DFT results

tetragonal VPt3Zn2 in P4/mmm, #123
functional: r2SCAN
volume of the unit cell: 84.79 Å³
number of formula units Z: 1

triclinic Be2B3C2N7 in P1, #1
functional: rev-vdW-DF2
volume of the unit cell: 84.70 Å³
number of formula units Z: 1